Calculations on the Al 2p core level of Au4Al [P213] (reference: aluminium, in space group 225) with DFT-r2SCAN yield a binding energy relative to the Fermi level of 73.35 eV, a core-electron binding energy shift (ΔCEBE) of 0.65 eV, an initial-state core-level shift of 0.45 eV and a final-state part of the XPS binding energy shift of 0.21 eV.
Calculations on the Sr 3d core level of SrCa2Sn9 [P4/mmm] (reference: strontium, in space group 225) with DFT-r2SCAN yield a binding energy relative to the Fermi level of 132.90 eV, a core-electron binding energy shift (ΔCEBE) of -1.30 eV, an initial-state core-level shift of -1.40 eV and a final-state part of the XPS binding energy shift of 0.10 eV.